Pt2Ga2Al (P-3m1) by PBEsol => unit cell volume (5 atoms) 80.36 Å³